Computed values

Crystal & Space group & Theory & Elastic constant (C11) [GPa] & Elastic constant (C12) [GPa] & Elastic constant (C13) [GPa] & Elastic constant (C22) [GPa] & Elastic constant (C23) [GPa] & Elastic constant (C33) [GPa] \\
\hline
GeRuSe & Pmn21 & DFT-r2SCAN & 235 & 88.4 & 38.2 & 271 & 93.0 & 315 \\